Formula	Space group	Functional	Energy width of the spin-wave spectrum [meV]
intermetallic La2MgZn2	#65	r²SCAN	293
CoNiSi	Pnma	r²SCAN	187
Ba4MnTa3O12 (barium manganese tantalum oxide)	#229	r²SCAN	39